Task: estimate the DFT-r2SCAN result for tetragonal Ti5TaSn2 in I4/mmm.
Answer: field gradient Vzz (Ta) 22.6 ×10²¹ V/m², field gradient's asymmetry (Ta) 0.00, quadrupole coupling size (Ta) 1730 MHz, highest NQR line (Ta) 371 MHz, field gradient Vzz (Sn) -8.27 ×10²¹ V/m² and field gradient's asymmetry (Sn) 0.00